DFT results

At the GGA-PBEsol level, Cu2GeS2Se (Imm2) shows an average volume per atom of 19 Å^3/atom.
According to rVV10, K3Cr2P3S12 (P21/c) (remark: it relaxed far from the starting structure) has a spin moment per Cr atom of 2.56 μ_B.
At the r²SCAN level, Pd (Fm-3m) shows a bare intraband plasma frequency ħω_p of 7.42 eV, a lowest plasmon excitation energy of 7.72 eV, a localized surface plasmon resonance quality factor −ε_1/ε_2 at 633 nm of 0.89, a solar-weighted absorptance of an optically thick sample of 24 %, a T_lum (film thickness 10 nm) of 22 % and a ⟨ε_2^inter⟩ (800–2500 nm) of 40. Experiment gives Pd (Fm-3m) a plasma energy of 6.5 eV (crystalline, Drude range up to 0.16 eV, damping 0.16 eV, optical).
According to PBE0, Al on Ge's site next to Ga on Ge's site in rutile GeO2 (P42/mnm) has an acceptor ionization energy (0/−1) of 0.63 eV and an E(−1/−2) - E_VBM of 1.23 eV.
According to GGA-PBEsol, Ge4S2SeTe (R3m) (remark: doubtful: the cell's symmetry or starting geometry may have kept it from a lower structure) has a computed band gap of 0.0 eV.
According to r2SCAN+rVV10, C13H8CuF3N2Se (C2/m) has a formation energy per atom of -0.2 eV per atom.
According to SCAN, CaYPd4In2 (P-6m2) has a density of states within about 0.2 eV of the Fermi energy of 0.494 states/eV per atom.
At the r²SCAN level, CuAgZn2 (P4/mmm) shows a Re ε_r at 633 nm wavelength of -9.5 and an absorptive part ε_2 of the complex permittivity for 633 nm light of 8.1.
According to HSE, the (100) surface of Mg3HgS4 (Pmn21) (ending in Mg2S2 over MgHgS2, from the bulk band edges) has a VBM depth below vacuum of 6.9 eV.
At the r²SCAN level, Cd4Zn4Se7Te (Pmm2) (shear strain of +3% between the [001] and [100] directions) shows a directionally averaged hole effective mass (harmonic mean) of 0.274 m_0, a strain energy per atom of 2.072 meV atom⁻¹ and a τ_shear of 0.834 GPa.
According to r2SCAN+rVV10, K3YPu2Se6 (C2/m) has a magnitude of the spin contribution to the plutonium magnetic moment in the presence of SOC of 4.64 μ_B.
At the r2SCAN+rVV10 level, Cu3Ge (100) [Pmmn] on a ZnSb2O6 (101) [P42/mnm] substrate (remark: this method failed a lab check: work of separation) shows a work of separation of 1.18 J m⁻².
At the HSE06 + SOC level, Cu2HgSiS4 (I-42m) shows a σ/τ at zero doping and T = 900 K of 0.00050 ×10¹⁸ per Ω m s.
At the r2SCAN+SOC level, Nb2Pd3 (Immm) (+1.5% uniaxial strain parallel to [010]) shows an average volume per atom of 16 Å^3/atom.
At the r²SCAN level, LaRhCuSn2 (P21/m) shows a V_zz(Cu) of -0.64 ×10²¹ V/m², a Cu-site field-gradient asymmetry parameter of 0.63, an abs(C_Q) for Cu of 3.43 MHz and a Cu NQR frequency ν_NQR (highest line) of 1.82 MHz.
At the r²SCAN level, Ac4AgO7 (C2/m) shows a Re ε_r at 633 nm wavelength of 4.5 and an absorptive part ε_2 of the complex permittivity for 633 nm light of 0.44.